Compound, Symmetry, Case, Method, Average Mössbauer isomer shift (IS) referenced to iridium metal [mm/s]
Fe2Ru3Ir7, Fmmm, 193Ir Mössbauer spectrum, DFT (r2SCAN), 0.62
W5NiIr6, "Immm, no. 71", Ir-193 Moessbauer spectrometry, DFT (r2SCAN), 0.76
Ti4Ir7Sn6, "Im-3m, no. 229", Ir-193 Moessbauer spectrometry, DFT (r2SCAN), -0.68
Ca2Ir3PdGa4, "P-4m2, no. 115", Ir-193 Moessbauer spectrometry, DFT (r2SCAN), 0.71
ordered NbIrGe0.5Si0.5, "Pm, no. 6", Ir-193 Moessbauer spectrometry, DFT (r2SCAN), 1.38